[r2SCAN meta-GGA] orthorhombic GaPdDy (space group Pnma, no. 62): electron phonon coupling lambda = 0.55, three lowest branches share of lambda = 32 %, superconducting temperature without 4f moments = 1.1 K, superconducting temperature anisotropic without 4f moments = 1.1 K, superconducting temperature by McMillan's formula without 4f moments = 1.2 K, superconducting temperature by Allen and Dynes formula without 4f moments = 1.3 K
[DFT (PBEsol)] tetragonal Fe2LuB2 (space group I4/mmm, no. 139): electron phonon coupling lambda (carriers by spin, minority) = 0.65, transport electron phonon coupling (carriers by spin, minority) = 0.61
[r2SCAN meta-GGA] hexagonal W2N (space group P6_3/mmc, no. 194): electron phonon coupling lambda = 0.60, three lowest branches share of lambda = 30 %, superconducting temperature = 3.3 K, superconducting temperature anisotropic = 3.7 K, superconducting temperature by McMillan's formula = 3.7 K, superconducting temperature by Allen and Dynes formula = 3.8 K
[r2SCAN meta-GGA] tetragonal Ru5Nb3B2 (space group P4/mbm, no. 127): electron phonon coupling lambda = 0.51, three lowest branches share of lambda = 53 %, superconducting temperature = 1.2 K, superconducting temperature anisotropic = 5.6 K, superconducting temperature by McMillan's formula = 1.3 K, superconducting temperature by Allen and Dynes formula = 1.3 K
[r2SCAN meta-GGA] tetragonal CuHfSi2 (space group P4/nmm, no. 129): electron phonon coupling lambda = 0.38, three lowest branches share of lambda = 19 %, superconducting temperature = 0.24 K, superconducting temperature anisotropic = 0.27 K, superconducting temperature by McMillan's formula = 0.29 K, superconducting temperature by Allen and Dynes formula = 0.29 K
[r2SCAN meta-GGA] cubic TaTi3N4 (space group Pm-3m, no. 221): electron phonon coupling lambda = 1.18, three lowest branches share of lambda = 25 %, superconducting temperature = 21 K, superconducting temperature anisotropic = 22 K, superconducting temperature by McMillan's formula = 22 K, superconducting temperature by Allen and Dynes formula = 23 K
[r2SCAN meta-GGA] rhombohedral GaRu4Zr2Sc (space group R-3m, no. 166): electron phonon coupling lambda = 0.23, three lowest branches share of lambda = 26 %, superconducting temperature = 0.00 K, superconducting temperature anisotropic = 0.00 K, Sommerfeld coefficient with phonon enhancement = 11 mJ/(K² mol of formula units), states of both spins at Fermi level = 0.46 per eV per atom
[r2SCAN meta-GGA] Ni3Ge2 (space group Pmma): electron phonon coupling lambda = 0.32, three lowest branches share of lambda = 32 %, superconducting temperature = 0.00 K, superconducting temperature anisotropic = 0.00 K, Sommerfeld coefficient with phonon enhancement = 7.7 mJ/(K² mol of formula units), states of both spins at Fermi level = 0.50 per eV per atom
[r2SCAN meta-GGA] monoclinic Pt3Si: electron phonon coupling lambda = 0.13, three lowest branches share of lambda = 23 %, superconducting temperature = 0.00 K, superconducting temperature anisotropic = 0.00 K, Sommerfeld coefficient with phonon enhancement = 1.6 mJ/(K² mol of formula units), states of both spins at Fermi level = 0.15 per eV per atom
[PBEsol + spin-orbit coupling] orthorhombic MoW3 (space group Immm, no. 71): electron phonon coupling lambda = 0.29, three lowest branches share of lambda = 24 %, superconducting temperature = 0.00 K, superconducting temperature anisotropic = 0.00 K, Sommerfeld coefficient with phonon enhancement = 5.3 mJ/(K² mol of formula units), states of both spins at Fermi level = 0.44 per eV per atom
[PBEsol + spin-orbit coupling] Ba4PtGa3 (space group Pmm2): electron phonon coupling lambda = 0.81, three lowest branches share of lambda = 25 %, superconducting temperature = 2.8 K, superconducting temperature anisotropic = 2.8 K, superconducting temperature by McMillan's formula = 2.9 K, superconducting temperature by Allen and Dynes formula = 3.1 K